Crystal; Symmetry; Method; Result
tin monoselenide; #44; r2SCAN+rVV10; volume of the conventional unit cell (Z = 2) 107.4 Å³
Hg₂Zn₂SeTe₃; #6; PET-OMAD-S (machine-learned potential); "volume of the conventional unit cell 474.6 Å³; number of atoms in the cell 16; volume per atom 29.66 Å³"
SnSi₂CGe₂; #8; PET-OMAD-S (machine-learned potential); volume of the conventional unit cell (Z = 2) 223.2 Å³
La₂NiCuGe₂; #187; MACE-MPA-0 (machine-learned potential); "volume of the conventional unit cell 132.3 Å³; number of atoms in the cell 6; volume per atom 22.04 Å³"